DFT results

compound  space group  functional  remark  result
La$_9$O$_{18}$Sn$_2$Sr  P$\bar{3}$  HSE  -  total magnetic moment 0.00 μB per formula unit
K$_2$MoO$_4$  C2/m  r²SCAN  -  net moment 0.00 μB per formula unit
Fe5Co2Ni  I4/mmm  r²SCAN  -  net moment per formula unit 18.55 μB
AsCrFe$_2$  Cmcm  r²SCAN  -  total magnetic moment 0.00 μB per formula unit
K4Sr4PtTi3Ru4O24  P-43m  r²SCAN  -  magnetic moment per formula unit 6.0 μB
CeK$_2$Pu$_2$S$_6$  C2/m  r²SCAN+rVV10  -  magnetic moment 10.00 μB per formula unit
Ag$_2$CdSe$_3$SiTe  Cm  r²SCAN+rVV10  -  magnetic moment 0.00 μB per formula unit
CN$_4$Ti$_2$  P3  r²SCAN+rVV10  -  total spin moment 0.00 μB per formula unit
FK$_2$MnP  P4/nmm  r²SCAN  -  net moment 0.00 μB per formula unit
VP2O7  P21/c  r²SCAN+U  the magnetic order is undecided  net magnetic moment 1.0 μB/formula unit
CrTiCN  Pmmm  r²SCAN+rVV10  -  net moment 0.00 μB/formula unit
LiPRh  F$\bar{4}$3m  GGA-PBE  -  magnetic moment 0.00 μB/formula unit
CuTa$_2$V  P4$_2$/mmc  WC  another spin order may be lower  magnetic moment 0.76 μB/formula unit
AgAlP$_4$Si$_2$  I$\bar{4}$2m  HSEsol  -  total magnetic moment per formula unit 0.00 μB
Au$_3$VY$_2$  R$\bar{3}$m  LDA  another spin order may be lower  total spin moment per formula unit 3.05 μB
Co$_8$FeGa$_4$Mn$_3$  Pm$\bar{3}$m  GGA-PBEsol  another spin order may be lower  total spin moment 17.27 μB/formula unit